DFT results

Within MACE-MPA-0 (machine-learned potential), NbLaBa2O6 [I4/m] is found to have a cell volume V (Z = 2) of 333.5 Å³ and a volume per atom of 16.68 Å³. Within LDA, UGe2 [Cmmm] is found to have a cell volume V (Z = 4) of 224.0 Å³ and a volume per atom of 18.67 Å³. cubic CsGeI3 [Pm-3m] was studied in PET-OMat-S (machine-learned potential), where its cell volume V (5 atoms) equals 217.6 Å³ and its volume per atom equals 43.51 Å³. Within r²SCAN, Lu2NBi [P4/nmm] is found to have a cell volume V (8 atoms) of 174.3 Å³.